CaIn₂F₈ in #14 by optB86b-vdW → magnetic moment 0.00 μB per formula unit
La₂LuZr₄S₁₀ in #63 by r²SCAN → magnetic moment 0.00 μB per formula unit
HoPtSn in #189 by r²SCAN (remark: 4f moments left out) → magnetic moment 0.00 μB per formula unit
rock-salt CrN in Fm-3m by GGA-PBEsol (remark: not the ground state) → magnetic moment 1.80 μB per formula unit